| Formula | Symmetry | Theory | Result |
|---|---|---|---|
| Mg3ZnO4 | Pm-3m, cubic | LDA+U | cell volume 73.01 Å³; number of formula units Z 1 |
| elemental tin | Cmcm, orthorhombic | DFT (r2SCAN) | unit cell volume (24 atoms) 914.9 Å³; volume per atom 38.12 Å³ |